Calculated properties

When the sodium manganese selenide Na₂MnSe₂ (space group Ibam, no. 72) is calculated with r2SCAN+rVV10, the volume of the unit cell is 470.6 Å³ and the number of formula units Z is 4.

We ran PET-MAD-S 1.6 (machine-learned potential) on intermetallic Co₂Al₅ (space group P6₃/mmc, no. 194) and found that its volume of the unit cell is 377.8 Å³ and its number of formula units Z is 4.

When Sc2Ni2Ge (space group C2/c) is calculated with r2SCAN, the volume of the unit cell (20 atoms) is 311.8 Å³.

When the cadmium scandium bismuth oxide Cd₂ScBiO₆ (space group R3, no. 146) is calculated with r2SCAN, the volume of the unit cell (hexagonal axes) is 388.6 Å³, the number of atoms in the cell is 30 and the volume per atom is 12.95 Å³.

We ran r2SCAN+rVV10 on ZrNO₄ (space group P1̄, no. 2) and found that its volume of the unit cell (72 atoms) is 893.5 Å³.

We ran HSE06 on the magnesium aluminum titanium oxide MgAl₂Ti₃O₁₀ (space group Amm2, no. 38) and found that its volume of the unit cell is 342.4 Å³ and its number of formula units Z is 2.

We ran PBEsol on ZrNiGe (space group P63mc) and found that its volume of the unit cell (Z = 2) is 93.10 Å³.

When intermetallic Pb₆GaBi (space group R3̄m, no. 166) is calculated with PBE, the volume of the unit cell (hexagonal axes) is 733.0 Å³, the number of atoms in the cell is 24 and the volume per atom is 30.54 Å³.

When BaFe2PbO6 (space group P4/mmm) is calculated with MS2, the volume of the unit cell (10 atoms) is 117.9 Å³ and the volume per atom is 11.79 Å³.

We ran r2SCAN on intermetallic Y₄MgAl₃ (space group P4/mmm, no. 123) and found that its volume of the unit cell (8 atoms) is 193.1 Å³.

When the cadmium palladium indium telluride CdPdIn₂Te₄ (space group I4̄2m, no. 121) is calculated with r2SCAN, the volume of the unit cell (16 atoms) is 539.2 Å³ and the volume per atom is 33.70 Å³.

When V6PdSn (space group P3) is calculated with PBEsol, the volume of the unit cell is 337.0 Å³ and the number of atoms in the cell is 24.

When intermetallic Co₂PdBi (space group P4/nmm, no. 129) is calculated with r2SCAN+rVV10, the volume of the unit cell is 140.4 Å³ and the number of atoms in the cell is 8.

When PbSbO₃ (space group Pm3̄m, no. 221) is calculated with PBE, the volume of the unit cell (Z = 1) is 75.37 Å³ and the volume per atom is 15.07 Å³.

When the lead gallium plutonium oxide PbGaPuO₅ (space group C2/c, no. 15) is calculated with r2SCAN, the volume of the unit cell is 489.0 Å³, the number of atoms in the cell is 32 and the volume per atom is 15.28 Å³.

We ran HSE06 on the zinc tin selenide Zn₂SnSe₄ (space group P4̄2m, no. 111) and found that its volume of the unit cell is 181.4 Å³ and its number of formula units Z is 1.

When Pb5S2Se2Te (space group C2/m) is calculated with HSE06, the volume of the unit cell is 586.8 Å³, the number of formula units Z is 2 and the volume per atom is 29.34 Å³.

We ran r2SCAN on the nickel selenide NiSe (space group F4̄3m, no. 216) and found that its volume of the unit cell is 147.4 Å³ and its number of atoms in the cell is 8.

When the zirconium tin telluride ZrSnTe₄ (space group Imm2, no. 44) is calculated with optPBE-vdW, the volume of the unit cell (12 atoms) is 382.7 Å³.

When K2PdCl6 (space group P4/mnc) is calculated with PBE, the volume of the unit cell (Z = 2) is 499.0 Å³.

We ran PBE on intermetallic MgSn₂ (space group Immm, no. 71) and found that its volume of the unit cell (Z = 2) is 153.3 Å³.

When intermetallic BaSrAgBi (space group F4̄3m, no. 216) is calculated with LDA, the volume of the unit cell (16 atoms) is 510.3 Å³.

When HfSiO (space group P4/nmm, no. 129) is calculated with PBEsol, the volume of the unit cell (6 atoms) is 76.42 Å³.

We ran PBEsol on Ti2V4MoWGe4 (space group Cm) and found that its volume of the unit cell (24 atoms) is 351.5 Å³ and its volume per atom is 14.65 Å³.

We ran r2SCAN+rVV10 on Pb2YCl7 (space group Cmc21) and found that its volume of the unit cell is 1024 Å³ and its number of atoms in the cell is 40.

When beta-BeO is calculated with rSCAN, the volume of the unit cell is 56.65 Å³ and the number of atoms in the cell is 8.

When the calcium sulfide CaS₃ (space group Aea2, no. 41) is calculated with PBEsol+D3(BJ), the volume of the unit cell (16 atoms) is 325.1 Å³.

When the barium magnesium selenide BaMg₃Se₄ (space group Pm3̄m, no. 221) is calculated with PBEsol, the volume of the unit cell is 202.0 Å³ and the number of atoms in the cell is 8.

We ran PBEsol on InGaPSb (space group Pmmm, no. 47) and found that its volume of the unit cell (4 atoms) is 84.30 Å³ and its volume per atom is 21.07 Å³.

We ran r2SCAN+rVV10 on C₁₀H₁₆N₄O₅ (space group C2/c, no. 15) and found that its volume of the unit cell is 1239 Å³, its number of atoms in the cell is 140 and its volume per atom is 8.850 Å³.

When FrSc(CO₃)₂ (space group C2/c, no. 15) is calculated with r2SCAN, the volume of the unit cell is 594.8 Å³ and the number of formula units Z is 4.

We ran vdW-DF3-opt2 on the strontium rhodium phosphide SrRhP (space group P6₃/mmc, no. 194) and found that its volume of the unit cell (Z = 2) is 127.5 Å³ and its volume per atom is 21.25 Å³.